HSE06 predicts that a defect pair of a Mg dopant on a Hf site and a Sc dopant on a Hf site in ordered Hf0.5Zr0.5O2 (Pc, #7) (alloy with ordered site occupancy) (remark: the host may rearrange around Mg_Hf–Sc_Hf(+1)) has a net spin moment at charge +1 of 2 μ_B.